Computed values

When Cr vacancy in C18H15CrNO3 in P-1 (in equilibrium with the phases into which the crystal would decompose) is calculated with r2SCAN+rVV10 with HSE06 band edges, the formation energy E_f of the defect with charge 0 for a Fermi level at the top of the valence band is 1.81 eV, the formation energy E_f of the defect with charge -1 for a Fermi level at the top of the valence band is 3.43 eV and the formation energy E_f of the defect with charge -2 for a Fermi level at the top of the valence band is 7.08 eV.
When a cadmium vacancy in InCdPS in #160 (Δμ at the growth limit of lowest defect ΔHf) is calculated with r2SCAN+rVV10 with HSE06 band edges, the formation energy E_f of the defect with charge -1 for a Fermi level at the top of the valence band is 3.01 eV and the formation energy E_f of the defect with charge -2 for a Fermi level at the top of the valence band is 3.99 eV.
When a niobium atom occupying a hafnium lattice site in perovskite HfSrS3 in #62 (Δμ at the growth limit of lowest defect ΔHf) is calculated with r2SCAN with HSE06 band edges (remark: further charges may be stable), the formation energy E_f of the defect with charge +1 for a Fermi level at the top of the valence band is -0.56 eV, the formation energy E_f of the defect with charge 0 for a Fermi level at the top of the valence band is 0.96 eV, the formation energy E_f of the defect with charge -1 for a Fermi level at the top of the valence band is 2.86 eV, the formation energy E_f of the defect with charge -2 for a Fermi level at the top of the valence band is 5.08 eV and the formation energy E_f of the defect with charge -3 for a Fermi level at the top of the valence band is 8.30 eV.
When an aluminum atom occupying a titanium lattice site in TiScSbO6 in #163 (Δμ at the growth limit of lowest defect ΔHf) is calculated with r2SCAN with HSE06 band edges (remark: further charges may be stable), the formation energy E_f of the defect with charge -1 for a Fermi level at the top of the valence band is 2.35 eV.
We ran r2SCAN+rVV10 with HSE06 band edges on Cd vacancy in CdZn4Te4Se in Imm2 (in the growth that favours it most) (remark: further charges may be stable) and found that its formation energy E_f of the defect with charge +2 for a Fermi level at the top of the valence band is 2.24 eV, its formation energy E_f of the defect with charge -1 for a Fermi level at the top of the valence band is 2.05 eV and its formation energy E_f of the defect with charge -2 for a Fermi level at the top of the valence band is 2.71 eV.
When interstitial Te in MgCdTe2 in Pmc21 (in the growth that favours it most) is calculated with r2SCAN+rVV10 with HSE06 band edges (remark: further charges may be stable), the formation energy E_f of the defect with charge -2 for a Fermi level at the top of the valence band is 6.10 eV.
We ran r2SCAN+rVV10 with HSE06 band edges on a hydrogen vacancy in C12H12Br2CdN2O2 in #2 (2i site at (0.39, 0.61, 0.15), in equilibrium with the host's decomposition products) and found that its formation energy E_f of the defect with charge +1 for a Fermi level at the top of the valence band is -0.43 eV, its formation energy E_f of the defect with charge 0 for a Fermi level at the top of the valence band is 0.99 eV and its formation energy E_f of the defect with charge -1 for a Fermi level at the top of the valence band is 4.86 eV.
When a silicon atom occupying a nitrogen lattice site in Ca4CN4 in #62 (4c site at fractional coordinates (0.45, 0.25, 0.13), growth optimized for forming this defect) is calculated with r2SCAN with HSE06 band edges (remark: further charges may be stable), the formation energy E_f of the defect with charge 0 for a Fermi level at the top of the valence band is 4.64 eV and the formation energy E_f of the defect with charge -1 for a Fermi level at the top of the valence band is 5.29 eV.
When Sm on Sr's site in Sr3Te2S in I4/mmm (site 4e at 0 0 0.34, in the growth that favours it most) is calculated with r2SCAN+rVV10 with HSE06 band edges (remark: further charges may be stable), the formation energy E_f of the defect with charge +1 for a Fermi level at the top of the valence band is -1.56 eV and the formation energy E_f of the defect with charge 0 for a Fermi level at the top of the valence band is 0.92 eV.
We ran r2SCAN with HSE06 band edges on a zinc-on-mercury antisite in ordered Hg0.5Zn0.5S in #8 (2a site (0, 0, 0), most favorable growth conditions for the defect) and found that its formation energy E_f of the defect with charge +2 for a Fermi level at the top of the valence band is 0.48 eV and its formation energy E_f of the defect with charge 0 for a Fermi level at the top of the valence band is -0.03 eV.
We ran r2SCAN+rVV10 with HSE06 band edges on Li on Ca's site in Ca6Sb2AsP in P21/c (site 4e at 0.37 0.05 0.25, in the growth that favours it most) (remark: further charges may be stable) and found that its formation energy E_f of the defect with charge 0 for a Fermi level at the top of the valence band is 1.61 eV and its formation energy E_f of the defect with charge -1 for a Fermi level at the top of the valence band is 1.91 eV.
When a nitrogen atom occupying a sulfur lattice site in InBiBa2S5 in #36 (4a site (0, 0.04, 0.63), most favorable growth conditions for the defect) is calculated with r2SCAN+rVV10 with HSE06 band edges (remark: further charges may be stable), the formation energy E_f of the defect with charge 0 for a Fermi level at the top of the valence band is 3.60 eV and the formation energy E_f of the defect with charge -1 for a Fermi level at the top of the valence band is 4.18 eV.
When a magnesium atom occupying a copper lattice site in delafossite GaCuO2 in #166 (Δμ at the growth limit of lowest defect ΔHf) is calculated with r2SCAN with HSE06 band edges (remark: further charges may be stable), the formation energy E_f of the defect with charge +1 for a Fermi level at the top of the valence band is 1.40 eV and the formation energy E_f of the defect with charge 0 for a Fermi level at the top of the valence band is 3.78 eV.
We ran r2SCAN with HSE06 band edges on a fluorine atom occupying an oxygen lattice site in WSrBa2O6 in #148 (Δμ at the growth limit of lowest defect ΔHf) (remark: further charges may be stable) and found that its formation energy E_f of the defect with charge +1 for a Fermi level at the top of the valence band is -2.96 eV and its formation energy E_f of the defect with charge 0 for a Fermi level at the top of the valence band is 0.79 eV.
We ran r2SCAN with HSE06 band edges on a chlorine atom occupying an oxygen lattice site in Pt3MgO6 in #65 (Wyckoff 4j, x = 0, y = 0.15, z = 0.5, at equilibrium with the decomposition phases) (remark: further charges may be stable) and found that its formation energy E_f of the defect with charge +1 for a Fermi level at the top of the valence band is 2.51 eV and its formation energy E_f of the defect with charge 0 for a Fermi level at the top of the valence band is 3.71 eV.
When an indium vacancy in CuAu-ordered In0.5Ga0.5P in #115 (Δμ at the growth limit of lowest defect ΔHf) is calculated with r2SCAN with HSE06 band edges, the formation energy E_f of the defect with charge +3 for a Fermi level at the top of the valence band is 1.54 eV, the formation energy E_f of the defect with charge +2 for a Fermi level at the top of the valence band is 1.97 eV, the formation energy E_f of the defect with charge +1 for a Fermi level at the top of the valence band is 2.18 eV, the formation energy E_f of the defect with charge 0 for a Fermi level at the top of the valence band is 3.27 eV, the formation energy E_f of the defect with charge -1 for a Fermi level at the top of the valence band is 4.09 eV and the formation energy E_f of the defect with charge -2 for a Fermi level at the top of the valence band is 4.83 eV.